First-principles data

At the PET-OMAD-S (machine-learned potential) level, ScAgZrS4 [Imma] shows a unit cell volume (28 atoms) of 594.9 Å³.
At the LDA level, germanium disulfide (GeS2) [P4_2/nmc] shows a unit cell volume (6 atoms) of 124.5 Å³.
According to PET-OMat-S+D3(BJ) (machine-learned potential), AsBiLi6 [P-6m2] has a volume of the unit cell of 137.0 Å³ and a number of atoms in the cell of 8.
At the CHGNet 0.3.0+D3(BJ) (machine-learned potential) level, wurtzite aluminum nitride [P6_3mc] shows a unit cell volume of 41.57 Å³ and a number of formula units Z of 2.
According to r2SCAN+rVV10, Pb2AlTaO6 [R-3] has a unit-cell volume (hexagonal axes) of 919.8 Å³ and a number of atoms in the cell of 60.
At the MS-PBEl level, cubic BaPbO3 [Pm-3m] shows a conventional cell volume of 82.02 Å³, a number of formula units Z of 1 and a volume per atom of 16.40 Å³.
According to r2SCAN, NbNi6Ta [P4/mmm] has a unit cell volume of 96.24 Å³, a number of formula units Z of 1 and a volume per atom of 12.03 Å³.
At the r2SCAN+U level, F8Fe3 [Amm2] shows a volume of the unit cell (Z = 2) of 312.8 Å³.
At the r2SCAN+rVV10 level, O6SbSe2 [R3] shows a unit-cell volume (hexagonal axes) of 402.0 Å³ and a number of formula units Z of 3.
According to r2SCAN+rVV10, Cu3IrSc4 [P4/mmm] has a unit cell volume of 133.4 Å³ and a number of formula units Z of 1.
According to PBEsol, CoNiPt [P4/nmm] has a unit cell volume (Z = 2) of 72.57 Å³ and a volume per atom of 12.10 Å³.
According to r2SCAN, InMo2Se4 [R-3m] has a unit cell volume (hexagonal axes) of 469.6 Å³ and a number of atoms in the cell of 21.